S4 Si1 Sr2 in #4 | DFT-r2SCAN | cell volume V (14 atoms) 346.6 Å³ | volume per atom 24.76 Å³